- orthorhombic KTaB₂O₆ [Pmn2₁]: DFT (r2SCAN) (remark: has imaginary modes; without LO-TO splitting) highest zone-center phonon 1519 cm-1
- trigonal CaSn₂Se₃ [P-3m1]: MS0 formation energy -0.91 eV/atom
- Hf3TaMn4 [P4/mmm]: DFT (r2SCAN) states at Fermi level with spin-orbit coupling 0.76 per eV per atom, cohesive energy with spin-orbit coupling 4.85 eV/atom
- cubic Ti₆IrSn [Pm-3]: DFT (r2SCAN) sizes of spin moments (with spin-orbit coupling, Ti) 0.16 μB
- C14H18Ag2I4N2 [P-1], C 1s core level: hybrid DFT (HSE06) binding energy from the valence band top 284.13 eV
- rhombohedral CaFe₃(CO₃)₄ [R3]: r²SCAN+U electron mass (in the ab plane) 7.0 m_e, electron mass (along c) 9.3 m_e
- NaCl-type strontium monoxide, (100) surface, SrO-terminated, with SrO beneath: DFT (r2SCAN) surface energy 0.62 J/m2
- rhombohedral Ta₃V₃Pt₂ [R32]: DFT (r2SCAN) states at Fermi level with spin-orbit coupling 0.79 per eV per atom, cohesive energy with spin-orbit coupling 6.33 eV/atom
- MgHfN2 [I41/amd]: DFT (r2SCAN) shear modulus 158 GPa, Young's modulus 377 GPa
- ZrSi₂ (021) deposited on Mg₂Sn (111): r²SCAN+rVV10 shortest distance across 2.57 Å, interface dipole 1.76 eV
- tetragonal YTi₂Si₂ [I4/mmm]: DFT (r2SCAN) states at the Fermi level 0.32 per eV per atom
- Na2Cu2Si4O11·2H2O [P-1]: r²SCAN+rVV10 density 3.09 g/cm³, energy above competing phases 17 meV/atom, cohesive energy 5.15 eV/atom